Crystal  Symmetry  System  Method  Surface energy [J/m2]
Cu1 Sb3 Si2(13-1) surface  Cc  -  r2SCAN  0.66
Bi3 Nb1 O7(010) surface  P-1  -  r2SCAN+rVV10  0.71
O2 Rb1 Sc1(10-12) surface  P6_3/mmc  -  r2SCAN  0.71
ScRhSi2  Pnma  (101) surface, ending in Sc over Si  r2SCAN  1.74
Fe2CoAl  Immm  (112) surface  r2SCAN  2.26